DFT results

Calculations on C3SiTaW in P3m1 with optB88-vdW yield a cell volume (6 atoms) of 74.84 Å³. With PBEsol+D3, we obtain for MgO8Zn7 in R3m a cell volume (hexagonal axes) of 559.1 Å³ and a number of formula units Z of 3. Calculations on Ga2STe2 in Cm with MACE-MPA-0 (machine-learned potential) yield a unit cell volume of 298.8 Å³ and a number of formula units Z of 2. Calculations on rock-salt BaO with HSE06+D3 yield a unit cell volume of 167.2 Å³, a number of atoms in the cell of 8 and a volume per atom of 20.90 Å³. Calculations on MnSe in I-4m2 with TPSS yield a volume of the unit cell of 98.36 Å³, a number of atoms in the cell of 4 and a volume per atom of 24.59 Å³. With r²SCAN+rVV10, we obtain for hcp Ni in P63/mmc a conventional cell volume (2 atoms) of 20.84 Å³. Calculations on Ti4V in I4/m with r²SCAN+rVV10 yield a cell volume V (10 atoms) of 163.1 Å³. With r2SCAN, we obtain for TaZr2TiN2 in Amm2 a unit cell volume (Z = 2) of 173.3 Å³.